Formula, Symmetry, Theory, Result
NbNi, "Pm-3m, #221", mBEEF, volume of the unit cell (Z = 1) 28.14 Å³; volume per atom 14.07 Å³
AlInSe2, "P-1, #2", DFT-PBEsol, volume of the unit cell (8 atoms) 206.8 Å³
SrCaAu2Ga2, P-3m1, HSE12s+SOC, volume of the unit cell 141.0 Å³; number of formula units Z 1
nickel monophosphide (NiP), "P6_3/mmc, #194", DFT-r2SCAN, volume of the unit cell (4 atoms) 49.24 Å³
WTa2K2O9, "P3, #143", DFT-r2SCAN, volume of the unit cell (42 atoms) 564.9 Å³
AlLiSiSe4, "I222, #23", r2SCAN+rVV10, volume of the unit cell 354.3 Å³; number of atoms in the cell 14
sodium metatantalate (NaTaO3), "R3c, #161", DFT-PBE, volume of the unit cell (hexagonal axes) 366.9 Å³; number of atoms in the cell 30
FeSi-type ruthenium monosilicide, -, DFT-PBEsol, volume of the unit cell (Z = 4) 103.1 Å³